DFT results

r2SCAN predicts that YAu3 (Fm-3m) has a real part of the dielectric function at 633 nm of -16 and an imaginary permittivity ε″ at 633 nm of 5.9.